DFT results

crystal; space group; functional; ΔEf [eV/atom]
Sr2Cu4GeSb3; P-4m2; r²SCAN; -0.48